At the HSE06 level, a (100)-oriented orthorhombic Ba2 Mn1 S3 surface (space group Pnma) (outermost layer Ba, subsurface S (out of MnS), Ba, S, Mn (out of MnS) and S, from the bulk band edges) shows a surface electron affinity (EA) of 0.26 eV.
At the HSE06 level, a (11-20)-oriented rhombohedral Ga1 O6 Rh1 Sr3 surface (space group R-3c) (outermost layer 2 Sr, subsurface 2 O, from the bulk band edges) shows a surface electron affinity (EA) of -0.46 eV.
According to r²SCAN, a (001)-oriented tetragonal Cu2 Mg1 Se4 Si1 surface (space group I-42m) (outermost layer half a plane of Cu, subsurface 2 Se, from the bulk band edges) has a surface electron affinity (EA) of 3.61 eV.
At the r²SCAN level, a (100)-oriented cubic Mg6 O8 Si1 surface (space group Fm-3m) (outermost layer Mg2SiO4, subsurface O, from the bulk band edges) shows a surface electron affinity (EA) of 0.39 eV.